{"compound": "monoclinic Zr2CoNi", "space_group": "P21/m", "method": "DFT (r2SCAN)", "volume scaling exponent of the magnetic moment": 9.13, "incompressibility K [GPa]": 128}